Formula  Space group  Theory  Result
Tl2AgAsSe4  P1  r2SCAN+rVV10  unit-cell volume 215.9 Å³; number of atoms in the cell 8
trigonal LuSnSbO6  P312, trigonal  r2SCAN  conventional cell volume (9 atoms) 114.4 Å³
monoclinic HfZr2N3  C2/m, monoclinic  SevenNet-0 (machine-learned potential)  cell volume V 290.4 Å³; number of atoms in the cell 24; volume per atom 12.10 Å³
monoclinic NaFe2F6  Pc, monoclinic  r2SCAN+U  unit-cell volume (18 atoms) 230.2 Å³; volume per atom 12.79 Å³
tetragonal SrPdAgSn2  I-4m2, tetragonal  r2SCAN  volume of the conventional unit cell (10 atoms) 246.9 Å³; volume per atom 24.69 Å³
K3Tl4InBr8  R-3m  r2SCAN+rVV10  unit-cell volume (hexagonal axes) 1707 Å³; number of atoms in the cell 48; volume per atom 35.57 Å³
orthorhombic ScNiCu  Cmcm, orthorhombic  r2SCAN  cell volume 174.2 Å³; number of formula units Z 4
AgAl  P2/m  MACE-MPA-0 (machine-learned potential)  unit cell volume 100.3 Å³; number of atoms in the cell 6
rhombohedral Sr7Ta4V2O21  R32, rhombohedral  r2SCAN  cell volume V (hexagonal axes, Z = 3) 1300 Å³
orthorhombic SnSeTe  I2_12_12_1, orthorhombic  MACE-MPA-0 (machine-learned potential)  volume of the conventional unit cell (Z = 4) 435.7 Å³
tetragonal Cs2Hg2GeI4  I4/mmm, tetragonal  r2SCAN+rVV10  unit cell volume 692.6 Å³; number of atoms in the cell 18; volume per atom 38.48 Å³
rhombohedral NbW8Cr  R3m, rhombohedral  r2SCAN  unit cell volume (hexagonal axes, 30 atoms) 470.7 Å³